Compound, Symmetry, Theory, Result
Bi2UO6 (bismuth uranate), P2_1/c, r2SCAN, unit cell volume 269.5 Å³; number of formula units Z 2
CrIrSi2, P2_1/c, r2SCAN, unit cell volume 208.2 Å³; number of formula units Z 4
PdBi2, Cmce, PBEsol, unit cell volume 300.2 Å³; number of atoms in the cell 12
LaGdFeSi2, C2/m, PBE, unit cell volume (Z = 4) 409.4 Å³; volume per atom 20.47 Å³